Computed values

Task: estimate the r2SCAN result for orthorhombic Ca₂Pd₃Si₅ [Ibam].
Answer: stiffness matrix element C44 72.3 GPa, stiffness matrix element C55 37.1 GPa and stiffness matrix element C66 52.2 GPa

Task: estimate the r2SCAN result for monoclinic BaNp(PO₄)₂ [C2/c].
Answer: stiffness matrix element C44 55.5 GPa, stiffness matrix element C55 22.5 GPa, stiffness matrix element C66 18.2 GPa, stiffness matrix element C15 14.6 GPa, stiffness matrix element C25 -3.5 GPa and stiffness matrix element C35 -13.0 GPa

Q: What does r2SCAN+rVV10 give for triclinic C₈H₈N₂O₂S₄Zn [P-1]?
A: The stiffness matrix element C11 is 21.6 GPa, the stiffness matrix element C12 is 4.2 GPa, the stiffness matrix element C13 is 10.6 GPa, the stiffness matrix element C22 is 19.8 GPa, the stiffness matrix element C23 is 11.1 GPa and the stiffness matrix element C33 is 33.3 GPa.

Task: estimate the r2SCAN result for orthorhombic HfMn₅Al₇ [Imm2].
Answer: stiffness matrix element C44 62.7 GPa, stiffness matrix element C55 65.1 GPa and stiffness matrix element C66 88.5 GPa

Task: estimate the r2SCAN result for tetragonal CoPdPt₄ [P4/mmm].
Answer: stiffness matrix element C11 432 GPa, stiffness matrix element C12 126 GPa, stiffness matrix element C13 188 GPa, stiffness matrix element C33 320 GPa, stiffness matrix element C44 86.0 GPa and stiffness matrix element C66 47.0 GPa

Task: estimate the r2SCAN result for monoclinic Ba₂MoO₃F₄ [Cc].
Answer: stiffness matrix element C44 27.7 GPa, stiffness matrix element C55 29.5 GPa, stiffness matrix element C66 33.2 GPa, stiffness matrix element C15 -12.9 GPa, stiffness matrix element C25 0.5 GPa and stiffness matrix element C35 -5.4 GPa

Q: What does r2SCAN give for tetragonal MgHf₄N₅ [I4/m]?
A: The stiffness matrix element C11 is 520 GPa, the stiffness matrix element C12 is 129 GPa, the stiffness matrix element C13 is 115 GPa, the stiffness matrix element C33 is 571 GPa, the stiffness matrix element C44 is 161 GPa and the stiffness matrix element C66 is 180 GPa.

Task: estimate the r2SCAN result for Ca2GaIrO6 [C2/m].
Answer: stiffness matrix element C46 -12.8 GPa

Q: What does r2SCAN+rVV10 give for rhombohedral Sc₃CF₃ [R-3]?
A: The stiffness matrix element C11 is 212 GPa, the stiffness matrix element C12 is 76.7 GPa, the stiffness matrix element C13 is 75.9 GPa, the stiffness matrix element C33 is 58.1 GPa, the stiffness matrix element C44 is 68.1 GPa and the stiffness matrix element C14 is -2.8 GPa.

Q: What does r2SCAN give for orthorhombic Ti₃Mo₁₃ [Amm2]?
A: The stiffness matrix element C44 is 137 GPa, the stiffness matrix element C55 is 87.7 GPa and the stiffness matrix element C66 is 82.2 GPa.

Q: What does r2SCAN+rVV10 give for triclinic C₁₀H₁₆CaCuO₁₀ [P-1]?
A: The stiffness matrix element C24 is -2.4 GPa, the stiffness matrix element C25 is -2.0 GPa, the stiffness matrix element C26 is 2.3 GPa, the stiffness matrix element C34 is -6.1 GPa, the stiffness matrix element C35 is 9.9 GPa and the stiffness matrix element C36 is -2.0 GPa.

Q: What does r2SCAN+rVV10 give for trigonal SrBr₂·6H₂O [P321]?
A: The stiffness matrix element C11 is 41.1 GPa, the stiffness matrix element C12 is 25.4 GPa, the stiffness matrix element C13 is 13.1 GPa, the stiffness matrix element C33 is 32.5 GPa, the stiffness matrix element C44 is 10.4 GPa and the stiffness matrix element C14 is -0.8 GPa.

Q: What does r2SCAN give for Ti3TeO8 [P1]?
A: The stiffness matrix element C24 is 2.8 GPa, the stiffness matrix element C25 is 3.0 GPa, the stiffness matrix element C26 is 6.7 GPa, the stiffness matrix element C34 is -1.2 GPa, the stiffness matrix element C35 is 0.1 GPa and the stiffness matrix element C36 is 0.0 GPa.

Q: What does r2SCAN+rVV10 give for triclinic C₂H₁₀CeCl₃O₃ [P-1]?
A: The stiffness matrix element C45 is -1.9 GPa, the stiffness matrix element C46 is 0.0 GPa and the stiffness matrix element C56 is 2.2 GPa.

Task: estimate the r2SCAN result for double perovskite Sr₂DyNbO₆.
Answer: stiffness matrix element C11 242 GPa, stiffness matrix element C12 117 GPa, stiffness matrix element C13 92.6 GPa, stiffness matrix element C22 247 GPa, stiffness matrix element C23 83.8 GPa and stiffness matrix element C33 270 GPa

Q: What does r2SCAN give for rhombohedral Y₂MnIr₃ [R-3m]?
A: The stiffness matrix element C11 is 294 GPa, the stiffness matrix element C12 is 110 GPa, the stiffness matrix element C13 is 109 GPa, the stiffness matrix element C33 is 290 GPa, the stiffness matrix element C44 is 54.4 GPa and the stiffness matrix element C14 is 10.6 GPa.

Task: estimate the r2SCAN+rVV10 result for Sr3N [P63/mcm].
Answer: stiffness matrix element C11 34.4 GPa, stiffness matrix element C12 10.6 GPa, stiffness matrix element C13 4.3 GPa, stiffness matrix element C33 83.3 GPa and stiffness matrix element C44 4.0 GPa

Task: estimate the r2SCAN result for orthorhombic Sc₆MgIn₅ [Immm].
Answer: stiffness matrix element C11 141 GPa, stiffness matrix element C12 66.2 GPa, stiffness matrix element C13 5.3 GPa, stiffness matrix element C22 79.8 GPa, stiffness matrix element C23 63.5 GPa and stiffness matrix element C33 138 GPa

Task: estimate the r2SCAN result for orthorhombic LaYPd₄ [Cmcm].
Answer: stiffness matrix element C44 37.0 GPa, stiffness matrix element C55 44.9 GPa and stiffness matrix element C66 27.9 GPa

Q: What does r2SCAN give for monoclinic Ca₅ZnO₆ [C2/m]?
A: The stiffness matrix element C44 is 63.6 GPa, the stiffness matrix element C55 is 69.4 GPa, the stiffness matrix element C66 is 69.0 GPa, the stiffness matrix element C15 is 5.6 GPa, the stiffness matrix element C25 is -9.0 GPa and the stiffness matrix element C35 is -0.8 GPa.

Q: What does r2SCAN give for monoclinic CaLa₅Ir₄ [C2/m]?
A: The stiffness matrix element C44 is 8.4 GPa, the stiffness matrix element C55 is 12.7 GPa, the stiffness matrix element C66 is 45.8 GPa, the stiffness matrix element C15 is 6.4 GPa, the stiffness matrix element C25 is 7.2 GPa and the stiffness matrix element C35 is 2.9 GPa.

Q: What does r2SCAN give for cubic Hf₄C₃N [Pm-3m]?
A: The stiffness matrix element C11 is 548 GPa, the stiffness matrix element C12 is 111 GPa and the stiffness matrix element C44 is 200 GPa.

Task: estimate the r2SCAN+rVV10 result for triclinic C₈H₁₈N₁₀S₂ [P-1].
Answer: stiffness matrix element C45 -0.3 GPa, stiffness matrix element C46 0.9 GPa and stiffness matrix element C56 0.0 GPa

Task: estimate the r2SCAN result for monoclinic AuGaS₂ [Cc].
Answer: stiffness matrix element C46 5.0 GPa

Q: What does r2SCAN give for V3Cr2B6 [Cmmm]?
A: The stiffness matrix element C11 is 649 GPa, the stiffness matrix element C12 is 132 GPa, the stiffness matrix element C13 is 156 GPa, the stiffness matrix element C22 is 657 GPa, the stiffness matrix element C23 is 160 GPa and the stiffness matrix element C33 is 532 GPa.

Task: estimate the r2SCAN result for orthorhombic Au₄GaSn₅ [Immm].
Answer: stiffness matrix element C11 89.5 GPa, stiffness matrix element C12 55.0 GPa, stiffness matrix element C13 54.4 GPa, stiffness matrix element C22 77.4 GPa, stiffness matrix element C23 58.3 GPa and stiffness matrix element C33 112 GPa

Task: estimate the r2SCAN+rVV10 result for monoclinic (NO₂)BF₄ [P2₁/c].
Answer: stiffness matrix element C44 9.9 GPa, stiffness matrix element C55 14.8 GPa, stiffness matrix element C66 9.1 GPa, stiffness matrix element C15 9.3 GPa, stiffness matrix element C25 3.8 GPa and stiffness matrix element C35 5.5 GPa

Task: estimate the r2SCAN+rVV10 result for C14H10ClN3S [P-1].
Answer: stiffness matrix element C45 -0.4 GPa, stiffness matrix element C46 -0.9 GPa and stiffness matrix element C56 2.0 GPa

Q: What does r2SCAN+U give for orthorhombic CoFeSb₄O₁₂ [Cmmm]?
A: The stiffness matrix element C11 is 397 GPa, the stiffness matrix element C12 is 18.8 GPa, the stiffness matrix element C13 is 141 GPa, the stiffness matrix element C22 is 404 GPa, the stiffness matrix element C23 is 136 GPa and the stiffness matrix element C33 is 415 GPa.

Task: estimate the r2SCAN result for monoclinic AgBi₂S₃F [P2₁/m].
Answer: stiffness matrix element C11 61.1 GPa, stiffness matrix element C12 40.8 GPa, stiffness matrix element C13 40.4 GPa, stiffness matrix element C22 96.3 GPa, stiffness matrix element C23 29.9 GPa and stiffness matrix element C33 39.1 GPa

Task: estimate the r2SCAN+rVV10 result for monoclinic La₄SnTe₂Se [P2/m].
Answer: stiffness matrix element C44 50.9 GPa, stiffness matrix element C55 50.5 GPa, stiffness matrix element C66 34.9 GPa, stiffness matrix element C15 -24.1 GPa, stiffness matrix element C25 22.8 GPa and stiffness matrix element C35 0.0 GPa

Task: estimate the r2SCAN+rVV10 result for triclinic C₅H₁₂CuN₂O₄ [P-1].
Answer: stiffness matrix element C11 25.4 GPa, stiffness matrix element C12 11.5 GPa, stiffness matrix element C13 13.4 GPa, stiffness matrix element C22 26.8 GPa, stiffness matrix element C23 13.4 GPa and stiffness matrix element C33 22.4 GPa